* Mg<sub>2</sub>Pd<sub>3</sub>Sc<sub>3</sub> (space group P6<sub>3</sub>/mcm, no. 193): r²SCAN relative spread of the superconducting gap over the Fermi surface (r2SCAN, with any SOC correction) 43 %, r2SCAN London penetration depth λ<sub>L</sub> in the clean limit, including any SOC correction 85 nm, ξ<sub>clean</sub> (r²SCAN, incl. spin-orbit coupling correction, if any) 101 nm, λ × mean-squared phonon energy from r2SCAN (SOC correction included, if any) 161 meV², logarithmic average phonon frequency ω<sub>log</sub> in r2SCAN, including any spin-orbit correction 12.5 meV